[BEEF-vdW] Zn3STe2 [C222, no. 21], Al substitutional on Zn (next to 4 Te), 1 in 12 (remark: doubtful): net magnetic moment of the simulation cell (spin only) = 0.137 μ_B, largest single-site spin moment (m_max) = 0.013 μ_B
[AM05] LiFeTi2O6 [R3], neutral Li-on-Ti antisite (6-fold site), 40-atom cell (remark: not the ground state; doubtful: the moment doesn't fit the electron count, so bands are partly filled on this k-mesh): net magnetic moment of the simulation cell (spin only) = 16.7 μ_B, largest single-site spin moment (m_max) = 3.616 μ_B